Simulation summary

PBEsol+D3(BJ) run on Ba2ZnH6 (space group No. 164) finished: lowest optical phonon at the zone centre (negative if imaginary) = 105.7 cm⁻¹, mean electronic relative permittivity = 6.420, long-wavelength refractive index (mean over directions) = 2.534, birefringence (extraordinary less ordinary index) = -0.065
HSE06 run on Ti2AgH2 (space group I4/mmm), on the lattice of Ti2FeH2 finished: lowest optical phonon at the zone centre (negative if imaginary) = 123.7 cm⁻¹
r2SCAN run on WMnNiAl (space group No. 216), strained +3% in shear between [001] and [110] finished: lowest optical phonon at the zone centre (negative if imaginary) = 176.6 cm⁻¹
PET-OMat-S (machine-learned potential) run on Hf3FeNi2 (space group No. 123) finished: lowest optical phonon at the zone centre (negative if imaginary) = 55.83 cm⁻¹
r2SCAN run on Sr2PbO4-type Cd2SnO4, +1.5% axial strain in the [001] direction finished: lowest optical phonon at the zone centre (negative if imaginary) = 77.97 cm⁻¹, mean lattice thermal conductivity at 300 K = 6.389 W/(m K), mean lattice thermal conductivity at 300 K with a single isotope of each element = 6.452 W/(m K)
HSE06 run on PdMgSn (space group No. 216) finished: lowest optical phonon at the zone centre (negative if imaginary) = 151.4 cm⁻¹
MACE-MPA-0 (machine-learned potential) run on ZnGa4As4S (space group No. 160) finished: lowest optical phonon at the zone centre (negative if imaginary) = 41.84 cm⁻¹
PET-OMat-S (machine-learned potential) run on hexagonal FeGe (space group No. 191), -1.2% axial strain in the [1-100] direction finished: lowest optical phonon at the zone centre (negative if imaginary) = 136.8 cm⁻¹
PBEsol run on La2NiGa3 (space group No. 25) finished: lowest optical phonon at the zone centre (negative if imaginary) = 60.10 cm⁻¹
r2SCAN run on TiCrRu5Ir (space group No. 38), at 12 GPa finished: lowest optical phonon at the zone centre (negative if imaginary) = 109.8 cm⁻¹
r2SCAN run on Ag2AsS3 (space group Imm2), -3% biaxial strain in the (100) plane finished: lowest optical phonon at the zone centre (negative if imaginary) = 39.25 cm⁻¹
Stillinger-Weber (force field) run on Cd2HgZnS4 (space group Amm2) finished: lowest optical phonon at the zone centre (negative if imaginary) = 77.13 cm⁻¹